Calculated properties

Y3AlTe6 [Cmc21]; r²SCAN+rVV10 shifted to the HSE06 gap; theoretical absorption threshold measured from the band-gap energy 0.25 eV; energy at which direct absorption first reaches 10 per micrometre 2.67 eV; absorption coefficient at 589 nm from direct transitions 4.7 per μm; limiting efficiency of a 0.5-micrometre-thick solar cell based on the direct absorption spectrum 21.8 %
CsRbLi4As2 [Pmm2]; r²SCAN+rVV10 shifted to the HSE06 gap; real part of the refractive index for E ∥ a at 589 nm 2.60; refractive index for 589 nm light polarised parallel to the b-axis 2.85; n (E ∥ c, λ = 589 nm) 3.00
C₁₀H₁₀Na₂O₈S₂ [P2₁/c, #14], missing H atom (v_H), position 4e, fractional coordinates 0.32, 0.24, 0.87, with the crystal's decomposition phases as atomic reservoirs; r²SCAN+rVV10 with HSE06 band edges; defect formation energy at the valence band maximum (q = +1) 2.42 eV; defect formation energy at the valence band maximum (q = 0) 2.19 eV; defect formation energy at the valence band maximum (q = -1) 5.53 eV
AlVO₄ [Cmcm, #63]; r²SCAN+rVV10; heat of formation -2.9 eV per atom
Na₄LiNi₅O₁₀ [C2/m, #12]; r²SCAN+U; energy above the hull (EAH) 13 meV atom⁻¹; D_calc 4.78 g/cm3
Co₂Zn [P3̄m1, #164], (011̄3) facet; r²SCAN+rVV10; surface energy σ 2.2 J m-2
IrCo2 [P-6m2]; DFT-PBEsol (remark: not the ground state); frequency of the lowest Γ-point optical mode (negative values denote imaginary frequencies) 63.78 cm^-1
MnFe₃Cr₂(PO₄)₆ [P1, #1]; DFT-HSE06; magnitude of the largest Fe magnetic moment within atomic spheres 4.00 μ_B; magnitude of the largest Mn magnetic moment within atomic spheres 3.27 μ_B; magnitude of the largest Cr magnetic moment within atomic spheres 2.53 μ_B
Hf₄GaN₂ [Cmcm, #63]; DFT-r2SCAN; modulus of rigidity 103.3 GPa; Young's modulus of elasticity 263 GPa
M-type LuTaO₄ [C2/c, #15], Cd atom occupying a Ta lattice site (Cd_Ta), with 25% cadmium; MVS; net spin magnetic moment per cell 3.002 μ_B; largest atomic spin magnetic moment 0.652 μ_B
NaZrPO₅ [C2/c, #15], biaxially strained by +3.6% in the (001) plane; mBJ; median photon energy hν for optical transitions 11.48 eV
Hf5CuSb3 [P63/mcm]; DFT-r2SCAN; small-sphere absorption in water over the 400–700 nm range 14 μm²/μm³; small-sphere absorption in water over the 700–1350 nm range 5.5 μm²/μm³
HfZrO₄ [Pc, #7], La–La defect pair (La_Hf–La_Zr), modeled as an ordered alloy; PBE0 (remark: the host may rearrange around La_Hf–La_Zr(+1)); E(+/0) - E_VBM 1.02 eV
Hf2CoAu [P21/m]; DFT-r2SCAN; average volume per atom 18 A^3/atom
popovite (Cu₅O₂(AsO₄)₂), (111) facet, terminated by O over O, from the bulk band edges; DFT-r2SCAN; surface ionisation energy 7.4 eV
K2FeF5 [Pnma]; r²SCAN+U; largest spin magnetic moment in an atom-centered sphere 4.02 μ_B; stabilization energy of the best altermagnetic state over the best competing magnetic state -35 meV per magnetic atom [observed: K2FeF5 (Pna21): ordered moment 3 μB (for Fe, neutron diffraction)]
Ti₈C₄O₃ [C2/m, #12]; DFT-r2SCAN (remark: metallic, and in good metals electrons carry most of the heat); Pugh's ratio B/G 1.56; longitudinal sound velocity 9.07 km/s; transverse elastic wave velocity v_t 5.34 km/s; average speed of sound 5.91 km/s; Debye temperature T_D 803 K; minimum lattice contribution to the thermal conductivity 2.3 W m⁻¹ K⁻¹
ZrCu3Si2 [C2/m]; DFT-r2SCAN; interband ε_2 at 0.5 eV 58; interband ε_2 at 0.75 eV 38; interband ε_2 at 1 eV 27; interband ε_2 at 1.25 eV 22; interband ε_2 at 1.5 eV 21; interband ε_2 at 2 eV 19
Li₂CN₂ (213) [I4/mmm] covered by Y₂BiO₂ (001) [I4/mmm]; r²SCAN+rVV10 (remark: this method failed a lab check: work of separation); work of separation per unit area 0.796 J m-2
V₆FeGa [Amm2, #38]; DFT-r2SCAN; average volume per atom 13 A^3/atom
PuF₃ [P6₃/mmc, #194]; DFT-r2SCAN; stiffness matrix element C11 204 GPa; stiffness matrix element C12 124 GPa; stiffness matrix element C13 61.5 GPa; stiffness matrix element C33 288 GPa; stiffness matrix element C44 25.1 GPa
Y₃Rh₉GeB₂ [P3̄m1, #164]; DFT-r2SCAN; yttrium 4d density of states at the Fermi energy per eV per yttrium atom 0.060; rhodium 4d density of states at the Fermi energy per eV per rhodium atom 0.85; germanium 4s density of states at the Fermi energy per eV per germanium atom 0.001; germanium 4p density of states at the Fermi energy per eV per germanium atom 0.020; boron 2p density of states at the Fermi energy per eV per boron atom 0.019
Ti4CN3 [R-3m]; DFT-r2SCAN; Re ε_r at 633 nm wavelength -2.4; imaginary part of the dielectric function at 633 nm 3.7
NaBiSeTe [R3m, #160]; mBEEF; average volume per atom 30 A^3/atom
β-Sr₂GeN₂, free holes; r²SCAN + spin-orbit coupling (remark: The undoped crystal's own electrons and holes change the coefficient by 10 μV/K or more up to 10²⁰ per cm³ at 300 K, up to 10²⁰ at 600 K and up to 10²⁰ at 900 K, and the second set's often at heavier doping and lower temperature too. Those values, of which some even have their sign reversed, hang on the overlap, and on giving electrons and holes the same relaxation time. r2SCAN can close a real gap. HSE06 gives these bands a gap of 0.01 eV); maximum PF/τ at 300 K 4.1 ×10¹⁰ W/(m K² s); maximum PF/τ at 600 K 9.3 ×10¹⁰ W/(m K² s); maximum PF/τ at 900 K 12 ×10¹⁰ W/(m K² s)
AgTi₅ [P6̄m2, #187]; r²SCAN+SOC; N(E) within ~0.2 eV of E_F 0.992 states/eV per atom
Ag₄AuSn [Amm2, #38]; DFT-r2SCAN; CIELAB lightness L* 90; colour parameter a* 0.00; CIE b* 8; CIELAB chroma 8
Ti₂FeNi [P4/mmm, #123]; r²SCAN + spin-orbit coupling; m_orb(Ti) for M ∥ c -0.008 μ_B; m_orb(Ni) for M ∥ c 0.013 μ_B; local orbital moment on Ti for spin quantisation along the a axis -0.009 μ_B; local orbital moment on Ni for spin quantisation along the a axis 0.010 μ_B
GaAl₃N₄ [C2/m, #12]; DFT-r2SCAN; heat of formation -1.1 eV per atom
Ca₆PtAu [Amm2, #38]; DFT-r2SCAN; stiffness matrix element C44 14.9 GPa; stiffness matrix element C55 10.5 GPa; stiffness matrix element C66 19.5 GPa
Ta2O5 [Pmmn], wavelength: 589; HSE06 with independent particles, at long wavelengths; static refractive index (HSE06, independent-particle approximation) 2.02; HSE06 independent-particle birefringence in the long-wavelength limit 0.234 [observed: Ta2O5 (phase not stated): refractive index 2.28 (at 400 nm)]
CaScMg [P4/nmm, #129]; DFT-r2SCAN; net magnetic moment μ 0.0 μB per atom